Formula & Symmetry & System & Functional & Remark & Result & experimental value \\
\hline
Mo$_{13}$Ti$_3$ & Amm2 & - & r2SCAN+rVV10 & - & bulk modulus B 244 GPa & - \\
ScSrTe$_4$Y & P2/m & electrons in the conduction band & r2SCAN with spin–orbit coupling & The undoped crystal's own electrons and holes change the coefficient by 10 μV/K or more up to 10¹⁸ per cm³ at 600 K and up to 10¹⁹ at 900 K, and the second set's often at heavier doping and lower temperature too. Those values hang on the gap, and on giving electrons and holes the same relaxation time. r2SCAN usually makes a gap too narrow. HSE06 gives these bands a gap of 0.73 eV & Seebeck coefficient at 300 K and a carrier concentration of 1e+18 cm⁻³ -458 μV K⁻¹; Seebeck coefficient at 300 K and a carrier concentration of 1e+19 cm⁻³ -266 μV K⁻¹; Seebeck coefficient at 300 K and a carrier concentration of 1e+20 cm⁻³ -111 μV K⁻¹; Seebeck coefficient at 300 K and a carrier concentration of 1e+21 cm⁻³ -40 μV K⁻¹ & - \\
ScCo12B6 & R-3m & - & r2SCAN meta-GGA & - & m(Sc) -0.19 μ_B; m(B) -0.06 μ_B & - \\
Np$_3$O$_{12}$Rb$_4$Sr & Im$\bar{3}$m & - & r2SCAN+U & - & calculated band-gap energy (incl. SOC) 1.52 eV & - \\
FeHfIrTi & F$\bar{4}$3m & - & r2SCAN meta-GGA & - & CIELAB lightness L* 78; a* 1; CIELAB b* 3; chroma (C*$_{ab}$) 3 & - \\
NiO$_3$Ti & R$\bar{3}$ & R-3 order with 62% unlike pairs & r2SCAN meta-GGA & not the ground state & total magnetic moment per atom 0.40 Bohr magnetons per atom & - \\
cubic MgPd (110) contact to SiO$_2$ (101) [I$\bar{4}$2d] & - & - & r2SCAN+rVV10 with HSE06 band edges & this method failed a lab check: a barrier's change between two metals on one substrate & Φ$_{Bn}$ 2.53 eV; Φ$_{Bp}$ 5.30 eV & - \\
Br$_3$Er$_2$O & C2/m & - & r2SCAN+rVV10 & - & mean Er Bader volume 15.3 Å^3; mean O Bader volume 13.0 Å^3; mean Br Bader volume 33.7 Å^3 & - \\
Mg14GaSb & Amm2 & - & r2SCAN meta-GGA & - & calculated band-gap energy (incl. SOC) 0.00 eV & - \\
HfRe$_6$Zn$_2$Zr$_3$ & P3m1 & - & r2SCAN meta-GGA & - & fully quasi-harmonic mean linear thermal expansivity at T = 300 K computed with r2SCAN 5.9 10⁻⁶/K; fraction of the positive contribution to thermal expansion canceled by modes with negative Grüneisen parameters at 300 K (r2SCAN) 0.00 % & - \\
Mg2HgZnSe4 & I-42m & - & DD-RSH-CAM with spin-orbit coupling & - & calculated minimum direct energy gap less the fundamental gap with the dielectric-dependent range-separated hybrid DD-RSH-CAM 0.00 eV & - \\
CrGa$_4$N$_4$V$_7$ & C2/m & - & r2SCAN meta-GGA & - & E$_{form}$ -0.81 eV atom⁻¹ & - \\
S$_4$TeZr & C2/m & - & GLLB-SC & - & m$_h$* (harmonic average over directions) 0.367 m_e & - \\
C26H20N2O2S4 & P-1 & - & r2SCAN+rVV10 & - & zz component of the O electric-field-gradient tensor in its principal axis system -13.8 ×10²¹ V/m²; quadrupole asymmetry parameter for oxygen 0.14; magnitude of the O quadrupole coupling constant 8.52 MHz; frequency of the uppermost O NQR line 2.55 MHz; zz component of the N electric-field-gradient tensor in its principal axis system -6.28 ×10²¹ V/m²; quadrupole asymmetry parameter for nitrogen 0.05 & - \\
AsP$_2$Pd$_8$ & C2/m & - & r2SCAN meta-GGA & - & P 3p orbital occupancy per atom 3.4; P 3p-band center vs. E$_F$ (occupied states) -5.49 eV & - \\
AuBaGe$_3$Sr & Fmmm & - & r2SCAN meta-GGA & - & zz component of the Ba electric-field-gradient tensor in its principal axis system 1.59 ×10²¹ V/m²; quadrupole asymmetry parameter for barium 0.42; magnitude of the Ba quadrupole coupling constant 9.08 MHz; frequency of the uppermost Ba NQR line 4.67 MHz; zz component of the Sr electric-field-gradient tensor in its principal axis system -0.95 ×10²¹ V/m²; quadrupole asymmetry parameter for strontium 0.29 & - \\
CaCuZn6 & P4/mmm & - & r2SCAN meta-GGA & - & zz component of the Ca electric-field-gradient tensor in its principal axis system 1.28 ×10²¹ V/m²; quadrupole asymmetry parameter for calcium 0.00; magnitude of the Ca quadrupole coupling constant 1.26 MHz; frequency of the uppermost Ca NQR line 0.271 MHz; zz component of the Cu electric-field-gradient tensor in its principal axis system 1.60 ×10²¹ V/m²; quadrupole asymmetry parameter for copper 0.00 & - \\
AcLiN$_4$Th$_2$ & Cmcm & - & r2SCAN meta-GGA & - & effective mass of holes in the a direction 0.60 m_e; hole effective mass along the b axis 0.77 m_e; hole effective mass along the c axis 1.9 m_e & - \\
AlInMnS$_4$ & Imma & - & r2SCAN meta-GGA & - & zz component of the Mn electric-field-gradient tensor in its principal axis system 1.88 ×10²¹ V/m²; quadrupole asymmetry parameter for manganese 0.11; magnitude of the Mn quadrupole coupling constant 15.0 MHz; frequency of the uppermost Mn NQR line 4.49 MHz; zz component of the In electric-field-gradient tensor in its principal axis system -2.03 ×10²¹ V/m²; quadrupole asymmetry parameter for indium 0.87 & - \\
Fm-3m K2O(110) on Fm-3m MgO(100) & - & - & r2SCAN+rVV10 with HSE06 band edges & - & valence band discontinuity ΔE$_v$ (positive if higher in the film) 1.55 eV; conduction band discontinuity ΔE$_c$ (positive if higher in the film) -1.92 eV & - \\
3R-CuLaO$_2$ & - & - & HSE06 hybrid DFT & - & calculated minimum direct band gap 3.94 eV; calculated band-gap energy (incl. SOC) 3.85 eV & - \\
Cu$_3$KTe$_2$ & C2/m & interstitial hydrogen (H$_{\mathrm{i}}$) & r2SCAN with HSE06 band edges & - & (0/1−) thermodynamic transition level above the valence band edge 0.18 eV; (0/1−) thermodynamic transition level below the conduction band edge 1.18 eV & - \\
GeLiNiSc & F$\bar{4}$3m & - & MACE-MPA-0+D3(BJ) (machine-learned potential) & - & min. optical phonon freq. at Γ (imag. as negative) 188.1 cm-1 & - \\
BaSr2IrO6 & P21/c & - & r2SCAN meta-GGA & - & CBM effective mass 5.30 m_e & - \\
B$_4$PtRh$_4$Sr$_2$ & Fmmm & - & r2SCAN meta-GGA & - & closest Rh–B contact distance 2.12 Å; closest Pt–B contact distance 2.22 Å; closest Sr–B contact distance 3.06 Å & - \\
Ba3Sr4Mg2 & C2/m & - & r2SCAN meta-GGA & - & elastic stiffness C11 18.7 GPa; elastic stiffness C12 7.6 GPa; elastic stiffness C13 11.5 GPa; elastic stiffness C22 23.0 GPa; elastic stiffness C23 4.4 GPa; elastic stiffness C33 21.2 GPa & - \\
Ti3W2Al & P4/mmm & - & HSE06 hybrid DFT & - & cell volume per atom 16.1 A^3/atom & - \\
Cl$_2$NaO$_4$Sb$_3$ & Amm2 & - & r2SCAN meta-GGA & - & cell volume per atom 17.0 A^3/atom & - \\
Ag$_2$La$_2$O$_5$ & C2/m & -1.5% biaxial strain in the (100) plane & DFT (PBEsol) & - & min. optical phonon freq. at Γ (imag. as negative) 66.75 cm-1 & - \\
CoO$_6$ReSr$_2$ & P2$_1$/c & - & r2SCAN+U & - & mean Sr Bader volume 15.7 Å^3; mean Co Bader volume 8.7 Å^3; mean Re Bader volume 9.1 Å^3; mean O Bader volume 12.4 Å^3 & - \\
Mg2Ag4Sn & Immm & - & r2SCAN meta-GGA & - & width of the hyperbolic region 0.00 eV; mean imaginary dielectric constant ε₂ due to interband transitions at wavelengths of 800 to 2500 nm 41 & - \\
tetragonal AgGaS$_2$ & - & - & vdW-DF3-opt2 & - & E$_{form}$ -0.53 eV atom⁻¹ & formation enthalpy = -302.8 kJ/mol (298 K, EMF) \\